Calculated properties

CsHTe (#11) / DFT (PBEsol) / lowest zone-center optical phonon frequency (negative if imaginary) 13.70 cm^-1 / mean high-frequency relative permittivity 3.539 / long-wavelength index of refraction (isotropic average) 1.881
Y2MgPt4Ga3 (#115) / r2SCAN meta-GGA / average Bader charge of Y 1.84 e / average Bader charge of Mg 1.58 e / average Bader charge of Pt -1.53 e / average Bader charge of Ga 0.28 e
RhSi on InGaAs2(001) / r2SCAN with HSE06 band edges (remark: this method failed a lab check: a barrier's change between two contacts on one III–V crystal; this method failed a lab check: a barrier's change between two nitrides or other such compounds on Si or Ge) / E_c − E_F at the interface -0.12 eV / E_F − E_v at the interface 0.64 eV
NaCuZnSnSe4 (#82) / vdW-DF-C09 / calculated minimum direct band gap 0.175 eV